Computed values

We ran PBEsol on the V-Co compound V3Co7 in C2/m and found that its cell volume (20 atoms) is 212.3 Å³.
When HfTi2SiC4 in P3m1 is calculated with HSE06, the cell volume (8 atoms) is 103.5 Å³ and the volume per atom is 12.93 Å³.
When Ga2BiSe in I41/amd is calculated with r²SCAN+rVV10, the cell volume (Z = 4) is 370.1 Å³.
When Xe in P63/mmc is calculated with r²SCAN+rVV10, the cell volume (2 atoms) is 114.6 Å³ and the volume per atom is 57.31 Å³.
We ran r2SCAN on SiO2 in P2_1 and found that its cell volume is 179.3 Å³ and its number of atoms in the cell is 12.
We ran PET-OMat-S (machine-learned potential) on ordered GeS0.25Se0.75 in Cmmm and found that its cell volume (16 atoms) is 353.4 Å³ and its volume per atom is 22.09 Å³.
When Pt2SnSi2 (platinum tin silicide) in P6_3/mmc is calculated with PBEsol, the cell volume is 175.1 Å³ and the number of formula units Z is 2.
We ran r²SCAN+rVV10 on Cs5NiAs2 (cesium nickel arsenide) in Cmcm and found that its cell volume (Z = 4) is 1291 Å³.
We ran r2SCAN on Ca3Hf2S7 (calcium hafnium sulfide) in I4/mmm and found that its cell volume is 575.0 Å³ and its number of atoms in the cell is 24.
We ran r2SCAN on the Mg-Sn compound MgSn2 in C2/c and found that its cell volume (Z = 4) is 298.3 Å³.
When h-ScN in P63/mmc is calculated with PBE, the cell volume is 54.34 Å³ and the number of atoms in the cell is 4.
We ran PBEsol on Ru2La2SiGe in Imma and found that its cell volume is 506.4 Å³ and its number of formula units Z is 4.
When Co2MnGe in Fm-3m is calculated with PBE0, the cell volume is 201.6 Å³ and the number of atoms in the cell is 16.
We ran r²SCAN+D4 on Cd5OS4 in I-4 and found that its cell volume is 458.8 Å³ and its number of formula units Z is 2.
We ran PBEsol on Pb3CrSeTe3 in R3m and found that its cell volume (hexagonal axes) is 695.1 Å³ and its number of formula units Z is 3.
We ran r2SCAN on Na2SrPbCl6 (sodium strontium lead chloride) in R3 and found that its cell volume (hexagonal axes, 30 atoms) is 857.2 Å³ and its volume per atom is 28.57 Å³.
We ran PBEsol on Mg2SrSb2O8 in P-3 and found that its cell volume (Z = 1) is 224.5 Å³.
We ran HSE06 on ZnCdMgTe2Se in C2 and found that its cell volume (24 atoms) is 727.6 Å³ and its volume per atom is 30.32 Å³.
We ran LDA on TiSn2S3Se3 in P3m1 and found that its cell volume (Z = 1) is 197.1 Å³.
When TmAuSi (thulium gold silicide) in P-6m2 is calculated with r2SCAN, the cell volume (6 atoms) is 115.7 Å³.
When Sn3SSeTe in P3m1 is calculated with PBEsol, the cell volume (6 atoms) is 161.2 Å³.
We ran SevenNet-0 (machine-learned potential) on ScTaC2 in Pmmn and found that its cell volume is 95.94 Å³, its number of formula units Z is 2 and its volume per atom is 11.99 Å³.
We ran r2SCAN on Al3GaSb2Bi2 in Fmm2 and found that its cell volume is 982.6 Å³ and its number of formula units Z is 4.
When Bi2O2Te in I4/mmm is calculated with r2SCAN, the cell volume (Z = 2) is 203.9 Å³.